Simulation summary

Crystal; Symmetry; Method; Remark; Result
Li₂InPb; Fm3̄m; PBE; -; "unit cell volume 337.1 Å³; number of atoms in the cell 16"
Sc₃TiMnP₅; R3̄m; r2SCAN+rVV10; -; "unit cell volume (hexagonal axes, Z = 12) 2059 Å³; volume per atom 17.16 Å³"
FeRuIr₆; Cmmm; HSE06; "not the ground state; doubtful"; unit cell volume (16 atoms) 220.8 Å³
Al₅InP₄As₂; Cm; MACE-MPA-0 (machine-learned potential); -; "unit cell volume 537.3 Å³; number of atoms in the cell 24; volume per atom 22.39 Å³"
AgInSb; Fmmm; MACE-MPA-0 (machine-learned potential); -; "unit cell volume 586.6 Å³; number of formula units Z 8"
Ag2ZnCl4; I-42m; LDA; doubtful: it relaxed to a cell whose proportions differ from the given one's by over 8%; unit cell volume (14 atoms) 328.9 Å³
Ir5SiB2; I4/mcm; PBEsol; -; "unit cell volume 380.5 Å³; number of atoms in the cell 32"
Rb₂ThBr₄F₂; C2/m; r2SCAN+rVV10; -; "unit cell volume 551.5 Å³; number of atoms in the cell 18"
Ga₅Sn₃; P4/mmm; HSE06; doubtful: it relaxed to a cell whose proportions differ from the given one's by over 8%; unit cell volume (Z = 1) 177.6 Å³
CrFeP₂; Pmc2₁; r2SCAN; -; unit cell volume (8 atoms) 96.08 Å³
KBiHf₂O₆; Fm3̄m; PBEsol; -; "unit cell volume 544.6 Å³; number of atoms in the cell 40; volume per atom 13.61 Å³"
Ba₁₅CaCu₁₆O₂₄; Cm; r2SCAN; -; "unit cell volume 2326 Å³; number of atoms in the cell 112"
Be₂HgZnS₄; R3m; PET-MAD-S 1.6+D3(BJ) (machine-learned potential); -; "unit cell volume (hexagonal axes) 432.0 Å³; number of formula units Z 3; volume per atom 18.00 Å³"
Ni₂ZnAl; Fm3̄m; r2SCAN; -; unit cell volume (16 atoms) 186.4 Å³
YZrFe₂Co₂; Imm2; MACE-MPA-0 (machine-learned potential); -; unit cell volume (Z = 2) 180.6 Å³
CsCl-type thallous bromide; -; TPSS; -; unit cell volume (2 atoms) 63.71 Å³
Al₃NiPt; P3m1; r2SCAN; -; "unit cell volume 73.93 Å³; number of atoms in the cell 5; volume per atom 14.79 Å³"
Cr7Ge; Pm-3; PET-OMat-S (machine-learned potential); -; unit cell volume (8 atoms) 94.71 Å³
Y₂RuF₂; I4/mmm; r2SCAN; -; unit cell volume (Z = 2) 162.5 Å³
Rb₂NbSeCl₅; I4mm; PBEsol; -; unit cell volume (Z = 2) 509.6 Å³
SnSSe; Pm; r2SCAN+D3(BJ); -; unit cell volume (12 atoms) 297.5 Å³
Sc₃Si₂N₃O₄; I4̄m2; r2SCAN; -; "unit cell volume 227.3 Å³; number of atoms in the cell 24"
Li3Ba2TaN4; C2/c; r2SCANh; -; "unit cell volume 614.8 Å³; number of atoms in the cell 40"
CdGeN2; I-4m2; PET-OMat-S (machine-learned potential); -; unit cell volume (Z = 2) 171.8 Å³